First-principles data

Task: estimate the DFT-r2SCAN result for Li6PS5I (Cc).
Answer: heat capacity Cv at 50 K 65 J/(mol K), heat capacity Cv at 100 K 142 J/(mol K), heat capacity Cv at 200 K 235 J/(mol K), heat capacity Cv at 298 K 276 J/(mol K), heat capacity Cv at 600 K 311 J/(mol K) and heat capacity Cv at 1000 K 320 J/(mol K)

Q: What does r²SCAN+rVV10 give for BaSrMgAsP (Cmc21)?
A: The heat capacity Cv at 50 K is 42.0 J/(mol K), the heat capacity Cv at 100 K is 82.5 J/(mol K), the heat capacity Cv at 200 K is 110.5 J/(mol K), the heat capacity Cv at 298 K is 118.0 J/(mol K), the heat capacity Cv at 600 K is 123.0 J/(mol K) and the heat capacity Cv at 1000 K is 124.0 J/(mol K).

In the lab, In2S3 (I41/amd) shows a heat capacity of 118 J/(mol K) (298.15 K).
Q: What does DFT-r2SCAN give for β-In2S3?
A: The heat capacity Cv at 50 K is 33.5 J/(mol K), the heat capacity Cv at 100 K is 70.5 J/(mol K), the heat capacity Cv at 200 K is 104.5 J/(mol K), the heat capacity Cv at 298 K is 114.5 J/(mol K), the heat capacity Cv at 600 K is 122.0 J/(mol K) and the heat capacity Cv at 1000 K is 124.0 J/(mol K).

Q: What does DFT-r2SCAN give for CaZnF4 (I41/a)?
A: The heat capacity Cv at 50 K is 26.4 J/(mol K), the heat capacity Cv at 100 K is 65.4 J/(mol K), the heat capacity Cv at 200 K is 111.0 J/(mol K), the heat capacity Cv at 298 K is 129.0 J/(mol K), the heat capacity Cv at 600 K is 144.0 J/(mol K) and the heat capacity Cv at 1000 K is 147.6 J/(mol K).